{"compound": "TaAs₂", "space_group": "C2/m, #12", "method": "PET-OMAD-S (machine-learned potential)", "unit cell volume (Z = 4) [Å³]": 212.5}
{"compound": "theta-Al₂O₃", "method": "MACE-MPA-0+D3(BJ) (machine-learned potential)", "unit cell volume (20 atoms) [Å³]": 189.5}